{"formula": "SiSn", "sg": "P6₃/mmc, No. 194", "xc": "PET-OMat-S (machine-learned potential)", "unit cell volume [Å³]": 93.36, "number of formula units Z": 2, "volume per atom [Å³]": 23.34}
{"formula": "Ba₂Co₂O₅", "sg": "Cc, No. 9", "xc": "r²SCAN+U", "unit cell volume [Å³]": 563.8, "number of atoms in the cell": 36}